- intermetallic PdPt12In3 [P4/mmm]: DFT-r2SCAN elastic stiffness constant C11 284 GPa, elastic stiffness constant C12 194 GPa, elastic stiffness constant C13 197 GPa, elastic stiffness constant C33 290 GPa, elastic stiffness constant C44 74.9 GPa, elastic stiffness constant C66 74.7 GPa
- Cu2MgSnTe4 [I-4]: r2SCAN+rVV10 elastic stiffness constant C16 1.3 GPa
- bismuth nickel vanadium oxide (BiNiV2O8) [P-3m1]: r2SCAN+U elastic stiffness constant C11 165 GPa, elastic stiffness constant C12 90.5 GPa, elastic stiffness constant C13 62.2 GPa, elastic stiffness constant C33 153 GPa, elastic stiffness constant C44 24.5 GPa, elastic stiffness constant C14 0.6 GPa
- SrMgFe(PO4)2 [P-1]: r2SCAN+U elastic stiffness constant C44 53.3 GPa, elastic stiffness constant C55 41.0 GPa, elastic stiffness constant C66 52.0 GPa, elastic stiffness constant C14 4.9 GPa, elastic stiffness constant C15 19.7 GPa, elastic stiffness constant C16 4.7 GPa
- thallium indium sulfide (TlIn3S5) [C2/m]: DFT-r2SCAN elastic stiffness constant C46 -3.9 GPa
- calcium chromium oxide (Ca2Cr3O8) [P-1]: r2SCAN+U elastic stiffness constant C11 268 GPa, elastic stiffness constant C12 114 GPa, elastic stiffness constant C13 84.4 GPa, elastic stiffness constant C22 253 GPa, elastic stiffness constant C23 78.9 GPa, elastic stiffness constant C33 221 GPa
- BaSr2(BO3)2 [C2/m]: DFT-r2SCAN elastic stiffness constant C44 18.6 GPa, elastic stiffness constant C55 49.0 GPa, elastic stiffness constant C66 24.2 GPa, elastic stiffness constant C15 38.1 GPa, elastic stiffness constant C25 5.9 GPa, elastic stiffness constant C35 6.0 GPa
- C16H20CuN14 [P-1]: r2SCAN+rVV10 elastic stiffness constant C11 31.6 GPa, elastic stiffness constant C12 14.1 GPa, elastic stiffness constant C13 9.9 GPa, elastic stiffness constant C22 26.0 GPa, elastic stiffness constant C23 11.1 GPa, elastic stiffness constant C33 67.0 GPa
- intermetallic Mg3Rh2ZnIn3 [P-62m]: DFT-r2SCAN elastic stiffness constant C11 152 GPa, elastic stiffness constant C12 69.7 GPa, elastic stiffness constant C13 59.0 GPa, elastic stiffness constant C33 98.9 GPa, elastic stiffness constant C44 30.1 GPa
- intermetallic SrAu6In4 [P-6]: DFT-r2SCAN elastic stiffness constant C11 85.0 GPa, elastic stiffness constant C12 57.3 GPa, elastic stiffness constant C13 74.3 GPa, elastic stiffness constant C33 118 GPa, elastic stiffness constant C44 23.9 GPa
- intermetallic V4CrAl [C2/m]: DFT-r2SCAN elastic stiffness constant C11 242 GPa, elastic stiffness constant C12 51.0 GPa, elastic stiffness constant C13 59.6 GPa, elastic stiffness constant C22 245 GPa, elastic stiffness constant C23 76.7 GPa, elastic stiffness constant C33 219 GPa
- intermetallic Ti8NiPd3 [P4/mmm]: DFT-r2SCAN elastic stiffness constant C11 243 GPa, elastic stiffness constant C12 95.5 GPa, elastic stiffness constant C13 129 GPa, elastic stiffness constant C33 179 GPa, elastic stiffness constant C44 83.5 GPa, elastic stiffness constant C66 66.2 GPa
- lithium orthosilicate [Cmcm]: DFT-r2SCAN elastic stiffness constant C44 65.3 GPa, elastic stiffness constant C55 55.9 GPa, elastic stiffness constant C66 52.4 GPa
- intermetallic La2Rh3AuGa4 [P-4m2]: DFT-r2SCAN (remark: elastically unstable) elastic stiffness constant C11 128 GPa, elastic stiffness constant C12 95.9 GPa, elastic stiffness constant C13 116 GPa, elastic stiffness constant C33 151 GPa, elastic stiffness constant C44 34.8 GPa, elastic stiffness constant C66 -14.1 GPa
- intermetallic Y4Mg5In [C2/m]: DFT-r2SCAN elastic stiffness constant C11 81.2 GPa, elastic stiffness constant C12 35.8 GPa, elastic stiffness constant C13 29.0 GPa, elastic stiffness constant C22 98.4 GPa, elastic stiffness constant C23 5.3 GPa, elastic stiffness constant C33 95.9 GPa
- ScAsS3 [Pnma]: r2SCAN+rVV10 elastic stiffness constant C44 17.9 GPa, elastic stiffness constant C55 16.0 GPa, elastic stiffness constant C66 38.5 GPa